DFT results

Q: What does r2SCAN give for Zn7Ir4La3 (No. 12)?
A: The unit cell volume is 526.1 Å³, the number of atoms in the cell is 28 and the volume per atom is 18.79 Å³.

Q: What does r²SCAN+rVV10 give for SnIn2HgS6 (No. 141)?
A: The unit cell volume is 1894 Å³ and the number of formula units Z is 8.

Q: What does MACE-MPA-0 (machine-learned potential) give for CrTa8 (No. 139)?
A: The unit cell volume is 314.2 Å³, the number of formula units Z is 2 and the volume per atom is 17.45 Å³.

Task: estimate the PBE+D3(BJ) result for 1T-hafnium(IV) selenide.
Answer: unit cell volume (3 atoms) 72.53 Å³

Q: What does MS2 give for alpha-quartz germanium oxide?
A: The unit cell volume (Z = 3) is 122.2 Å³.

Q: What does r2SCAN give for Sn2GeSi (Pmm2)?
A: The unit cell volume is 111.5 Å³ and the number of atoms in the cell is 4.

Q: What does r2SCAN give for Al2PSb (No. 160)?
A: The unit cell volume (hexagonal axes) is 297.0 Å³ and the number of formula units Z is 3.

Q: What does r2SCAN give for BeMg4Te5 (I-4)?
A: The unit cell volume is 624.4 Å³ and the number of formula units Z is 2.

Q: What does r2SCAN give for Au12Ta (No. 204)?
A: The unit cell volume (26 atoms) is 469.3 Å³.

Q: What does r2SCAN give for hexagonal vanadium diboride?
A: The unit cell volume is 23.26 Å³, the number of formula units Z is 1 and the volume per atom is 7.752 Å³.

Task: estimate the PBE0 result for calcium metavanadate (No. 12) (remark: it relaxed far from the starting structure).
Answer: unit cell volume (18 atoms) 272.3 Å³ and volume per atom 15.13 Å³

Q: What does r2SCAN give for V12BaS16 (No. 8)?
A: The unit cell volume is 1047 Å³, the number of atoms in the cell is 58 and the volume per atom is 18.05 Å³.

Task: estimate the rev-vdW-DF2 result for Sn2MoZr2Se10 (No. 156).
Answer: unit cell volume 368.2 Å³ and number of atoms in the cell 15

Task: estimate the MACE-MPA-0 (machine-learned potential) result for NiPt3Co3 (No. 160).
Answer: unit cell volume (hexagonal axes, 21 atoms) 281.4 Å³

Task: estimate the PET-OMat-S (machine-learned potential) result for Ni4LaCaGe2 (No. 187).
Answer: unit cell volume (Z = 1) 143.7 Å³

Task: estimate the r2SCAN result for BeVLi2H6 (No. 4).
Answer: unit cell volume 168.6 Å³ and number of atoms in the cell 20

Q: What does GFN1-xTB (tight binding) give for Pb4SnSe5 (No. 166)?
A: The unit cell volume (hexagonal axes, 30 atoms) is 755.7 Å³ and the volume per atom is 25.19 Å³.

Task: estimate the r2SCAN result for CaSrF2 (No. 166).
Answer: unit cell volume (hexagonal axes, 12 atoms) 276.4 Å³ and volume per atom 23.03 Å³

Q: What does PBEsol give for wurtzite CdS (P63mc)?
A: The unit cell volume (4 atoms) is 99.29 Å³ and the volume per atom is 24.82 Å³.

Q: What does PBE give for BiLiMg (No. 216)?
A: The unit cell volume is 289.5 Å³ and the number of formula units Z is 4.

Q: What does PET-MAD-S 1.6 (machine-learned potential) give for Sn5PbS6 (No. 12)?
A: The unit cell volume (24 atoms) is 603.4 Å³.

Q: What does r2SCAN give for L12 TaIr3 (Pm-3m)?
A: The unit cell volume is 59.55 Å³, the number of atoms in the cell is 4 and the volume per atom is 14.89 Å³.

Task: estimate the r2SCAN result for SnNi9V2 (No. 123).
Answer: unit cell volume 137.6 Å³ and number of formula units Z 1

Q: What does SevenNet-l3i5 (machine-learned potential) give for MgCd3S4 (R-3m)?
A: The unit cell volume (hexagonal axes) is 484.2 Å³ and the number of formula units Z is 3.